Computed values

At the r2SCAN level, Mg3Zn3Se5Te (P3m1) shows a density of 4.295 g/cm³, a mean distance to the nearest neighbour of 2.516 Å, a lattice constant a of 4.162 Å, a lattice constant c of 20.40 Å and a mean distance from the Zn site to its 4 nearest neighbours of 2.539 Å.

According to r2SCAN, hexagonal TiNbMn₃Al (P6₃mc, #186) has a density of 6.29 g/cm³, an energy above competing phases of 19 meV/atom, a cohesive energy of 4.27 eV/atom and a states at Fermi level of 0.72 per eV per atom.

At the r2SCAN level, antiperovskite Ca3PbO (Pm-3m) shows a density of 5.04 g/cm³, an energy above competing phases of -47 meV/atom and a cohesive energy of 4.15 eV/atom.

At the r2SCAN level, Ti5Te8 (C2/m) shows a density of 6.12 g/cm³, an energy above competing phases of -9 meV/atom, a cohesive energy of 4.05 eV/atom and a states at Fermi level of 0.36 per eV per atom.

At the r²SCAN+rVV10 level, trigonal K₂BaO₂ (P3̄m1, #164) shows a density of 3.96 g/cm³, an energy above competing phases of 40 meV/atom and a cohesive energy of 3.77 eV/atom.

At the r2SCAN level, orthorhombic Zr₂AgAuIn₄ (Amm2, #38) shows a density of 9.424 g/cm³, a mean distance to the nearest neighbour of 2.950 Å, a lattice constant a of 4.689 Å, a lattice constant b of 6.748 Å, a lattice constant c of 10.54 Å and a mean distance from the In site to its 11 nearest neighbours of 3.067 Å.

At the r2SCAN level, orthorhombic Mn₂FeB₄ (Pmmm, #47) shows a density of 6.19 g/cm³, an energy above competing phases of 27 meV/atom, a cohesive energy of 5.47 eV/atom and a states at Fermi level of 0.34 per eV per atom.

According to r²SCAN+rVV10, Sn₀.₄Zn₀.₂₉Al₀.₁₈Ga₀.₁₃O₁.₅₆ glass (remark: a learned potential made the glass) has a density of 5.667 g/cm³, a Young's modulus of 122.277 GPa, a mean coordination of the cations of 5.039, a mean bond length of 1.986 Å and a formation energy of -2.004 eV/atom.

At the r2SCAN level, tetragonal La₆CoIrIn₂ (I4/mmm, #139) shows a density of 6.76 g/cm³.

According to r2SCAN, monoclinic Sc₂CrMn₂Fe (C2/m, #12) (remark: doubtful) has a density of 5.259 g/cm³, a mean distance to the nearest neighbour of 2.680 Å, a lattice constant a of 8.668 Å, a lattice constant b of 5.315 Å, a lattice constant c of 5.056 Å and a β of the conventional cell of 123.5 °.

At the r²SCAN+rVV10 level, orthorhombic TiRuTeO₇ (P2₁2₁2, #18) shows a density of 5.98 g/cm³, an energy above competing phases of 25 meV/atom, a cohesive energy of 5.17 eV/atom and a states at Fermi level of 0.17 per eV per atom.

At the r²SCAN+rVV10 level, trigonal In₂VTe₄ (P3̄m1, #164) shows a density of 5.69 g/cm³, an energy above competing phases of -5 meV/atom and a cohesive energy of 3.38 eV/atom.